Al₃IrTa₂ in Pm / DFT-r2SCAN / magnetic moment per formula unit 0.00 μB
clinopyroxene CrGe₂LiO₆ in P2₁/c / rev-vdW-DF2 (remark: in its own antiferromagnetic order) / magnetic moment per formula unit 0.00 μB
CCdPr₃ in Pm3̄m / DFT-r2SCAN (remark: another spin order may be lower) / magnetic moment per formula unit 7.74 μB
MgN₄Ta₃ in Pmma / DFT-r2SCAN / magnetic moment per formula unit 0.00 μB
As₂CoU in P4/nmm / LDA+SOC (remark: doubtful) / magnetic moment per formula unit 0.12 μB
Ge₇MoTe₁₆ in I4̄ / r2SCAN+rVV10 / magnetic moment per formula unit 0.00 μB
BiCoO₆Y in Pbcn / r2SCAN+U+rVV10 / magnetic moment per formula unit 0.00 μB
NPbY₃ in Pm3̄m / DFT-r2SCAN / magnetic moment per formula unit 0.00 μB
CoPt₄Ru₂Ti in P4/mmm / DFT-HSE06 (remark: not the ground state) / magnetic moment per formula unit 5.78 μB
CaGaPt in Pnma / DFT-r2SCAN / magnetic moment per formula unit 0.00 μB
Fe₂I₈Sr in C2/m / r2SCAN+U+rVV10 / magnetic moment per formula unit 0.00 μB
C₂CoLu in Amm2 / AM05 / magnetic moment per formula unit 0.00 μB
Br₅Fr₃Sn in P4/mmm / r2SCAN+rVV10 / magnetic moment per formula unit 0.00 μB
Ba₂IrO₄ in P4/mmm / DFT-PBEsol / magnetic moment per formula unit 0.00 μB
Cr₃Na₂O₈Si₂ in P4 / r2SCAN+U (remark: the magnetic order is undecided) / magnetic moment per formula unit 4.00 μB
AlB₄Sc in Cmmm / DFT-r2SCAN / magnetic moment per formula unit 0.00 μB
As₂MnNiSr in I4̄m2 / DFT-r2SCAN / magnetic moment per formula unit 3.04 μB
NiFeO2(OH)2 in Cc / r2SCAN+U / magnetic moment per formula unit 1.00 μB
cesium hexafluoroantimonate (CsSbF₆) in P6₃mc / DFT-HSE06 / magnetic moment per formula unit 0.00 μB
Mn2Fe3Ge3 in R-3m / DFT-PBEsol (remark: doubtful; another spin order may be lower) / magnetic moment per formula unit 2.04 μB
Co2GaTaS6 in P63/mmc / r2SCAN+rVV10 (remark: the magnetic order is undecided) / magnetic moment per formula unit 0.22 μB
FeMoO4Cl in P4/nmm / r2SCAN+rVV10 / magnetic moment per formula unit 0.00 μB
FeZn2O3 in C2/c / DFT-r2SCAN / magnetic moment per formula unit 0.00 μB
NO₅RbTi₃ in C2/m / r2SCAN+rVV10 / magnetic moment per formula unit 0.00 μB